Simulation summary

According to SevenNet-0 (machine-learned potential), Cr2Te3 in R-3, No. 148 has a unit cell volume (hexagonal axes) of 756.3 Å³ and a number of formula units Z of 6.
At the PET-OMat-S+D3(BJ) (machine-learned potential) level, Ba2SrCaSe4 in Cmmm, No. 65 shows a unit cell volume of 516.3 Å³ and a number of atoms in the cell of 16.